Simulation summary

We ran r2SCAN on AgSi2P3 (#44) and found that its conventional cell volume (12 atoms) is 232.6 Å³.

When Ta4Si (#69) is calculated with r2SCAN, the conventional cell volume is 4771 Å³ and the number of formula units Z is 56.

We ran optB86b-vdW on CdGa4As4S (#160) and found that its unit cell volume (hexagonal axes) is 706.2 Å³ and its number of atoms in the cell is 30.

We ran r2SCAN+rVV10 on Y6CoBi2 (#44) and found that its unit cell volume (36 atoms) is 1001 Å³ and its volume per atom is 27.80 Å³.

We ran r2SCAN on GdInO2 (#15) and found that its cell volume (Z = 4) is 271.8 Å³.

We ran HSE06 on MnRu3Ga4 (P4/mmm) (remark: doubtful) and found that its unit-cell volume is 112.3 Å³, its number of atoms in the cell is 8 and its volume per atom is 14.04 Å³.

We ran B3PW91 on RbCdInBr6 (#149) and found that its unit cell volume (Z = 1) is 346.9 Å³.

When Li2CN2 (lithium carbodiimide) (#139) is calculated with WC, the unit cell volume is 122.0 Å³ and the number of formula units Z is 2.

When CuInSTe (#160) is calculated with HSE06, the unit cell volume (hexagonal axes) is 312.9 Å³, the number of formula units Z is 3 and the volume per atom is 26.07 Å³.

When W2GeSi3 (#129) is calculated with PBEsol, the unit cell volume is 164.9 Å³ and the number of formula units Z is 2.

We ran r2SCAN on PrAu2Al3 (#191) and found that its conventional cell volume is 116.1 Å³ and its number of formula units Z is 1.

When Mg2NiPt (Fm-3m) is calculated with r2SCAN, the conventional cell volume (Z = 4) is 235.0 Å³.